## monoclinic Ni₃Rh₂Ir₂ [C2/m]
DFT (r2SCAN) results
electric field gradient V_zz at Rh: -1.42 ×10²¹ V/m²
Rh quadrupolar asymmetry parameter η_Q: 0.48

## monoclinic ordered CaHf₀.₅Ti₀.₅P₂ [P2/m]
DFT (r2SCAN) results
electric field gradient V_zz at Hf: -5.11 ×10²¹ V/m²
Hf quadrupolar asymmetry parameter η_Q: 0.20
magnitude of C_Q(Hf): 417 MHz
highest Hf NQR frequency: 88.9 MHz
electric field gradient V_zz at Ti: -1.19 ×10²¹ V/m²
Ti quadrupolar asymmetry parameter η_Q: 0.08

## rhombohedral Ba₂LuBiO₆ [R3̄]
DFT (r2SCAN) results
electric field gradient V_zz at O: 8.35 ×10²¹ V/m²
O quadrupolar asymmetry parameter η_Q: 0.05
magnitude of C_Q(O): 5.17 MHz
highest O NQR frequency: 1.55 MHz

## orthorhombic LiY₂Te₃ [Immm]
r2SCAN+rVV10 results
electric field gradient V_zz at Li: -0.01 ×10²¹ V/m²
electric field gradient V_zz at Y: -0.76 ×10²¹ V/m²
Y quadrupolar asymmetry parameter η_Q: 0.95

## orthorhombic LaMg₂Ru [Cmcm]
DFT (r2SCAN) results
electric field gradient V_zz at La: 13.4 ×10²¹ V/m²
La quadrupolar asymmetry parameter η_Q: 0.46
magnitude of C_Q(La): 66.8 MHz
highest La NQR frequency: 14.0 MHz
electric field gradient V_zz at Mg: 1.02 ×10²¹ V/m²
Mg quadrupolar asymmetry parameter η_Q: 0.04

## BaMgZn2Al [I-4m2]
DFT (r2SCAN) results
electric field gradient V_zz at Al: -0.18 ×10²¹ V/m²
Al quadrupolar asymmetry parameter η_Q: 0.00
magnitude of C_Q(Al): 0.625 MHz
highest Al NQR frequency: 0.187 MHz

## KAgHfS3 [P21/m]
DFT (r2SCAN) results
electric field gradient V_zz at K: -1.09 ×10²¹ V/m²
K quadrupolar asymmetry parameter η_Q: 0.58
magnitude of C_Q(K): 1.59 MHz
highest K NQR frequency: 0.836 MHz
electric field gradient V_zz at Ag: -1.57 ×10²¹ V/m²
Ag quadrupolar asymmetry parameter η_Q: 0.57

## Sc4Ru3Ag [P4/mmm]
DFT (r2SCAN) results
electric field gradient V_zz at Sc: -1.14 ×10²¹ V/m²
Sc quadrupolar asymmetry parameter η_Q: 0.94
magnitude of C_Q(Sc): 6.05 MHz
highest Sc NQR frequency: 1.17 MHz
electric field gradient V_zz at Ag: 1.48 ×10²¹ V/m²
Ag quadrupolar asymmetry parameter η_Q: 0.00

## orthorhombic Sr₂Rh₂Cd [Immm]
DFT (r2SCAN) results
electric field gradient V_zz at Sr: -5.55 ×10²¹ V/m²
Sr quadrupolar asymmetry parameter η_Q: 0.64
magnitude of C_Q(Sr): 40.9 MHz
highest Sr NQR frequency: 6.59 MHz
electric field gradient V_zz at Rh: -3.73 ×10²¹ V/m²
Rh quadrupolar asymmetry parameter η_Q: 0.25

## tetragonal ordered Cs₀.₂₅K₀.₂₅Na₀.₅Li₃SiO₄ [I4/m]
DFT (r2SCAN) results
electric field gradient V_zz at Cs: 0.26 ×10²¹ V/m²
Cs quadrupolar asymmetry parameter η_Q: 0.00
magnitude of C_Q(Cs): 0.022 MHz
highest Cs NQR frequency: 0.005 MHz
electric field gradient V_zz at K: 2.27 ×10²¹ V/m²
K quadrupolar asymmetry parameter η_Q: 0.00

## monoclinic Mg₄RhAu [C2/m]
DFT (r2SCAN) results
electric field gradient V_zz at Rh: 3.06 ×10²¹ V/m²

## tetragonal RbGdF₄ [P4/mmm]
DFT (r2SCAN) results
electric field gradient V_zz at Rb: -10.3 ×10²¹ V/m²
Rb quadrupolar asymmetry parameter η_Q: 0.00
magnitude of C_Q(Rb): 33.2 MHz
highest Rb NQR frequency: 16.6 MHz
electric field gradient V_zz at Gd: 7.40 ×10²¹ V/m²
Gd quadrupolar asymmetry parameter η_Q: 0.00

## KUBS4 [P21/m]
DFT (r2SCAN) results
electric field gradient V_zz at K: 1.28 ×10²¹ V/m²
K quadrupolar asymmetry parameter η_Q: 0.45
magnitude of C_Q(K): 1.86 MHz
highest K NQR frequency: 0.961 MHz
electric field gradient V_zz at B: 0.27 ×10²¹ V/m²
B quadrupolar asymmetry parameter η_Q: 0.48

## tetragonal Zr₂MnPt [P4/mmm]
DFT (r2SCAN) results
electric field gradient V_zz at Zr: -0.10 ×10²¹ V/m²
Zr quadrupolar asymmetry parameter η_Q: 0.00
magnitude of C_Q(Zr): 0.431 MHz
highest Zr NQR frequency: 0.129 MHz
electric field gradient V_zz at Mn: 1.69 ×10²¹ V/m²
Mn quadrupolar asymmetry parameter η_Q: 0.00

## tetragonal BaCoBr₄ [I4₁/amd]
r2SCAN+U+rVV10 results
electric field gradient V_zz at Ba: -1.86 ×10²¹ V/m²
Ba quadrupolar asymmetry parameter η_Q: 0.00
magnitude of C_Q(Ba): 10.6 MHz
highest Ba NQR frequency: 5.31 MHz
electric field gradient V_zz at Co: -1.70 ×10²¹ V/m²
Co quadrupolar asymmetry parameter η_Q: 0.00

## monoclinic La₄SiSbS₂ [P2/m]
r2SCAN+rVV10 results
electric field gradient V_zz at Si: 0.28 ×10²¹ V/m²
Si quadrupolar asymmetry parameter η_Q: 0.49
electric field gradient V_zz at Sb: 2.19 ×10²¹ V/m²
Sb quadrupolar asymmetry parameter η_Q: 0.77
magnitude of C_Q(Sb): 28.8 MHz
highest Sb NQR frequency: 7.90 MHz

## hexagonal Y₃Pd₂Sn₃ [P6̄2m]
DFT (r2SCAN) results
electric field gradient V_zz at Y: 4.24 ×10²¹ V/m²
Y quadrupolar asymmetry parameter η_Q: 0.69
electric field gradient V_zz at Pd: 8.43 ×10²¹ V/m²
Pd quadrupolar asymmetry parameter η_Q: 0.00
magnitude of C_Q(Pd): 135 MHz
highest Pd NQR frequency: 40.4 MHz

## orthorhombic Cu₃SeS₂ [Cmcm]
DFT (r2SCAN) results
electric field gradient V_zz at Se: -0.79 ×10²¹ V/m²
Se quadrupolar asymmetry parameter η_Q: 0.13
electric field gradient V_zz at S: 20.0 ×10²¹ V/m²
S quadrupolar asymmetry parameter η_Q: 0.04
magnitude of C_Q(S): 33.5 MHz
highest S NQR frequency: 16.8 MHz

## tetragonal LaPdAuSi₂ [I4̄m2]
DFT (r2SCAN) results
electric field gradient V_zz at Si: -1.09 ×10²¹ V/m²
Si quadrupolar asymmetry parameter η_Q: 0.82

## monoclinic Sr₂Pt₂Ga₃Sn [Cm]
DFT (r2SCAN) results
electric field gradient V_zz at Sn: 8.91 ×10²¹ V/m²
Sn quadrupolar asymmetry parameter η_Q: 0.31

## tetragonal Sr₃HfRuO₇ [I4mm]
DFT (r2SCAN) results
electric field gradient V_zz at Hf: 20.4 ×10²¹ V/m²
Hf quadrupolar asymmetry parameter η_Q: 0.01
magnitude of C_Q(Hf): 1663 MHz
highest Hf NQR frequency: 356 MHz
electric field gradient V_zz at Ru: -8.08 ×10²¹ V/m²
Ru quadrupolar asymmetry parameter η_Q: 0.00

## orthorhombic LaAt₂Br [Cmcm]
r2SCAN+rVV10 results
electric field gradient V_zz at La: -5.60 ×10²¹ V/m²
La quadrupolar asymmetry parameter η_Q: 0.35
magnitude of C_Q(La): 27.9 MHz
highest La NQR frequency: 5.90 MHz
electric field gradient V_zz at At: 17.0 ×10²¹ V/m²
At quadrupolar asymmetry parameter η_Q: 0.70

## monoclinic Y₆Sb₃TeSe₂ [C2/m]
r2SCAN+rVV10 results
electric field gradient V_zz at Te: -4.45 ×10²¹ V/m²
Te quadrupolar asymmetry parameter η_Q: 0.95
electric field gradient V_zz at Se: -2.61 ×10²¹ V/m²
Se quadrupolar asymmetry parameter η_Q: 0.52

## monoclinic InHf₅S₈ [C2/m]
DFT (r2SCAN) results
electric field gradient V_zz at In: -9.70 ×10²¹ V/m²
In quadrupolar asymmetry parameter η_Q: 0.26
magnitude of C_Q(In): 181 MHz
highest In NQR frequency: 30.0 MHz